{"formula": "triclinic C7H3Br2NO", "sg": "P-1, No. 2", "xc": "r2SCAN+rVV10", "electron effective mass [m0]": 6.60}
{"formula": "CsLiSeCl6", "sg": "P312", "xc": "r2SCAN+rVV10", "electron effective mass [m0]": 8.40}
{"formula": "Rb2MoOCl5", "sg": "I4mm", "case": "on the lattice of K2MoOCl5", "xc": "r2SCAN meta-GGA", "remark": "doubtful", "electron effective mass [m0]": 1.92}
{"formula": "Cu2MgIn2S5", "sg": "Cm", "xc": "r2SCAN meta-GGA", "electron effective mass [m0]": 0.16}
{"formula": "beta-UCdO4", "xc": "r2SCAN meta-GGA", "electron effective mass [m0]": 12.00}
{"formula": "rhombohedral SnLa2CaO6", "sg": "R3, No. 146", "xc": "r2SCAN meta-GGA", "electron effective mass [m0]": 0.78}